Simulation summary

BSE on r2SCAN run on Ag2HgGeSe2S2 [C2] finished: S K-edge XLD = 0.19 Mb, energy of the first S K-edge peak below the conduction band minimum (BSE) = -1.0 eV